First-principles data

r2SCAN+rVV10 run on Ba2Ag2AsP [P-6m2] finished: elastic constant (C11) = 121 GPa, elastic constant (C12) = 38.5 GPa, elastic constant (C13) = 30.2 GPa, elastic constant (C33) = 77.1 GPa, elastic constant (C44) = 32.6 GPa
r²SCAN run on Ba8InSn2 [C2/m] finished: elastic constant (C46) = -1.7 GPa
r²SCAN run on Ta3Al2 [P4132] finished: elastic constant (C11) = 344 GPa, elastic constant (C12) = 103 GPa, elastic constant (C44) = 100 GPa
r²SCAN run on CsHS2O7 [P-1] finished: elastic constant (C24) = -0.4 GPa, elastic constant (C25) = 1.6 GPa, elastic constant (C26) = 1.0 GPa, elastic constant (C34) = 0.4 GPa, elastic constant (C35) = -1.6 GPa, elastic constant (C36) = -0.7 GPa